First-principles data

Formula	Space group	Functional	Remark	E<sub>form</sub> [eV per atom]	expt.
monoclinic ordered Ga<sub>0.6</sub>Al<sub>0.4</sub>P	C2	HSE06 hybrid DFT	-	-0.60	-
monoclinic In<sub>2</sub>AlN<sub>3</sub>	Pm	vdW-DF-C09	doubtful: it includes the strain energy of another functional's geometry	-0.64	-
NaBa3NpO6	R-3c	r2SCAN+U	-	-3.00	-
cubic CaNpF<sub>6</sub>	Fm-3m	r2SCAN meta-GGA	-	-4.05	-
monoclinic Fe<sub>4</sub>O<sub>5</sub>	P2<sub>1</sub>	r2SCAN+U	-	-1.55	-
tetragonal Cu<sub>10</sub>Fe<sub>2</sub>Sb<sub>4</sub>S<sub>13</sub>	I-42m	r2SCAN meta-GGA	-	-0.30	-
tetragonal ZnAlBSe<sub>4</sub>	I-4	SevenNet-0 (machine-learned potential)	-	-0.51	-
LaPd2Sb2	P4/nmm	r2SCAN meta-GGA	-	-0.95	-
NaB3O5	Pna21	r2SCAN meta-GGA	-	-2.55	NaB3O5 (monoclinic, P21/c): formation enthalpy = -2299.1 kJ/mol (298 K)
LaAu2Ge2	I4/mmm	r2SCAN meta-GGA	-	-0.65	-
tetragonal YRu<sub>2</sub>AsSi	I4mm	MS2	-	-0.84	-
triclinic Ba<sub>8</sub>Cd<sub>3</sub>Cu<sub>3</sub>Zn<sub>2</sub>	P1	r2SCAN+D3(BJ)-ATM	-	-0.12	-